Calculated properties

1. La2ScNiRh2Sn3 in Amm2, orthorhombic: r²SCAN electronic density of states at the Fermi level N(EF) 0.58 per eV per atom
2. WMo2Se6 in P-6m2, hexagonal: r2SCAN+rVV10 electron DOS effective mass 2.2 m₀, effective density of states in the conduction band at 300 K 8e+19 per cm³, energy separation to the next conduction band 0.01 eV, hole eff. mass 1.3 m₀, valence-band density-of-states effective mass 1.2 m₀, effective density of states for holes at T = 300 K 3.2e+19 per cm³
3. La4Mg3Co in P4/mmm: r²SCAN volume per atom 29 Å³ per atom
4. Tl4AgGaTe4 in P-42m, tetragonal: HSE06 calculated band gap 0.6 eV
5. MgPtAuZn in F-43m, cubic: r²SCAN imaginary part of the dielectric constant due to interband transitions at 0.5 eV 54, imaginary part of the dielectric constant due to interband transitions at 0.75 eV 35, imaginary part of the dielectric constant due to interband transitions at 1 eV 21, imaginary part of the dielectric constant due to interband transitions at 1.25 eV 8.6, imaginary part of the dielectric constant due to interband transitions at 1.5 eV 4.9, imaginary part of the dielectric constant due to interband transitions at 2 eV 6.2
6. C16H11BrCl2O2 in P-1, triclinic: r2SCAN+rVV10 number of electrons in occupied 4p states per Br atom 5.0, occupied Br 4p band centre relative to the VBM -2.55 eV, number of electrons in occupied 3p states per Cl atom 5.1, occupied Cl 3p band centre relative to the VBM -3.54 eV
7. Y2PdSn3 in Cm, monoclinic, 119Sn nuclear gamma resonance (NGR) spectrum: r²SCAN average Mössbauer isomer shift (IS) referenced to CaSnO3 or SnO2 1.95 mm/s
8. (NH4)2NbOF5 in C2/c, monoclinic: r2SCAN+rVV10 energy above hull (E_hull) 0.0 meV/atom, crystal binding energy relative to isolated atoms 4.18 eV per atom, density 2.68 g/cc
9. In2O(TeO3)2 in C2/c: r2SCAN shifted to the HSE06 gap refractive index at 589 nm for light polarized along b 2.04, principal index of refraction at λ = 589 nm with vibration direction 18° from c 2.04, n(589 nm) at 43° from the a axis 2.06
10. Ba2Ag4SnGe3 in P-4m2, tetragonal, Ge_i^{0} center, 30-atom cell: r²SCAN largest host-atom relaxation distance 1.463 Å
11. Li3IrO4 in C2/m, monoclinic: r²SCAN magnitude of the Ir spin magnetic moment with spin-orbit coupling 0.74 Bohr magnetons
12. TeSeBr in Cmcm, orthorhombic: r2SCAN+rVV10 worst-axis ρ0λ 449 ×10⁻¹⁶ Ω m²
13. kyawthuite (bismuth antimonate), Sb_Bi center: HSE06 (+/0) thermodynamic transition level above the valence band edge 0.72 eV, (+/0) thermodynamic transition level below the conduction band edge 3.57 eV
14. Y3Ir9Sn3Si2 in P-62m, hexagonal: r²SCAN volume per atom 17 Å³ per atom
15. Y4AsBi3 in Cmmm, orthorhombic: HSE06 ΔEf -1.3 eV per atom
16. C15H15F3O in P21: r2SCAN+rVV10 number of electrons in occupied 2p states per F atom 5.1, occupied F 2p band centre relative to the VBM -6.36 eV
17. BaNiO3 (10-10) on top of RbSmS2 (10-14): r2SCAN+rVV10 with HSE06 band edges (remark: 4f levels left out) valence band offset Ev(BaNiO3) − Ev(RbSmS2) -1.22 eV, conduction band offset Ec(BaNiO3) − Ec(RbSmS2) -1.11 eV
18. cobalt sulfarsenide (CoAsS) in Pmn21, orthorhombic, Se_S center, in the growth that favours it most: r2SCAN with HSE06 band edges formation energy (EF = Eg/2) 0.05 eV
19. TlTmSe2 in R-3m, rhombohedral, at 600 K: r2SCAN+rVV10 a-axis lattice thermal conductivity 0.82 W/m·K, lattice thermal conductivity along the b axis 0.82 W/m·K, lattice thermal conductivity along [001] 0.61 W/m·K
20. TiCoNiAl in F-43m, cubic: r2SCAN+rVV10 net magnetization 0.5 Bohr magnetons per atom
21. SrNb4O6 (001) with a MoSi2 (001) overlayer: r2SCAN+rVV10 ideal work of separation (W_sep) 1.23 J m-2, shortest film–substrate distance 3.07 Å, ΔΦ (MoSi2 relative to SrNb4O6) 2.77 eV
22. cuspidine-type Gd4Ga2O9: r2SCAN shifted to the HSE06 gap n(589 nm) at 35° from the a axis 1.92, principal index of refraction at λ = 589 nm with vibration direction 53° from c 1.93, refractive index at 589 nm for light polarized along b 1.94
23. ZnCo3Fe8O16 in P-4m2, tetragonal: HSE06 calculated band gap 1.7 eV
24. Cs2SrH4 in I4/mmm, tetragonal: r2SCAN+rVV10 energy above hull (E_hull) 23 meV/atom, crystal binding energy relative to isolated atoms 2.28 eV per atom, density 3.32 g/cc
25. YRuCu in Imma, orthorhombic, +2% biaxial strain in the (001) plane: PET-OMat-S (machine-learned potential) strain energy 6.357 meV/atom, half-trace of the in-plane stress tensor (compression negative) 2.836 GPa
26. Ac2NiOsO8 in P-1: r2SCAN+U volume per atom 14 Å³ per atom
27. Hf4RuRh3 in I4/mmm, tetragonal: r²SCAN unscreened Drude plasma frequency ħω_p 5.35 eV, smallest principal value of unscreened ħω_p 5.25 eV, lowest plasmon frequency 12.33 eV, localized surface plasmon resonance quality factor −ε1/ε2 at 633 nm 0.08, solar absorptance of an opaque sample 42 %, visible light transmittance of a 10 nm film 39 %
28. DyPd2Sn in Fm-3m, (100) surface, ending in half a plane of Pd over DySn: r²SCAN γ_surf 1.3 J m-2
29. NiIr in I41/amd, tetragonal: r²SCAN bulk modulus −V(∂P/∂V) 290 GPa
30. Ca2Ti3O8 in P63mc, hexagonal: r2SCAN shifted to the HSE06 gap ordinary index no at 589 nm (E ⊥ c) 2.20, RI at 589 nm (along c) 1.98
31. Ba3Mn2V4O14F2 in C2/m, monoclinic: r2SCAN+U me* 6.50 m₀
32. C28H38Br2Cu2N2P2PtS2 in P-1, triclinic: r2SCAN+rVV10 elastic tensor component C44 6.5 GPa, elastic tensor component C55 4.5 GPa, elastic tensor component C66 8.2 GPa, elastic tensor component C14 -2.6 GPa, elastic tensor component C15 -0.5 GPa, elastic tensor component C16 2.5 GPa